DFT results

compound  symmetry  functional  unit cell volume (Z = 4) [Å³]
InO  I4/mmm  PBEsol+D3  142.6